According to r²SCAN, HfCo<sub>2</sub>Si<sub>2</sub> (I4/mmm) has a (ρλ)_c of 8.518 10⁻¹⁶ Ω m².
At the r²SCAN level, SrSnN (P4/nmm) shows a (ρλ)_c of 143.1 10⁻¹⁶ Ω m².
According to r²SCAN, LaCo2B2 (I4/mmm) (-1% biaxial strain in the (001) plane) has a (ρλ)_c of 11.85 10⁻¹⁶ Ω m², a ΔE vs. the undeformed cell of 2.773 meV atom⁻¹ and an average in-plane stress (tensile positive) of -3.358 GPa.
According to r²SCAN, Lu<sub>2</sub>SbO<sub>2</sub> (I4/mmm) has a (ρλ)_c of 5238 10⁻¹⁶ Ω m².